When Al4Ru5Fe (space group P4/mmm) is calculated with DFT-r2SCAN, the largest site-resolved magnetic moment is 3.07 μB, the saturation magnetization is 0.00 T, the absolute value of the spin polarization at EF is 0.00 % and the FM stabilisation energy against the most favourable competing order is -52 meV per magnetic atom. We ran DFT-r2SCAN on In2CuRh4Ni (space group P4/mmm) and found that its mean Bader basin volume V_Bader of Ni is 11.3 Å^3, its mean Bader basin volume V_Bader of Rh is 16.6 Å^3, its mean Bader basin volume V_Bader of Cu is 11.4 Å^3 and its mean Bader basin volume V_Bader of In is 13.8 Å^3. When LiSrAs (space group Pnma) is calculated with DFT-r2SCAN, the energy above hull (E_hull) is 0.0 meV atom⁻¹, the energy of cohesion is 3.29 eV/atom and the volumetric mass density is 4.04 g/cm3. We ran DFT-r2SCAN on K2Ca(SO4)2·H2O (space group P21/m) and found that its occupation n_2p per O atom is 5.0 and its oxygen 2p band centre (filled states only, valence band top at zero) is -2.60 eV.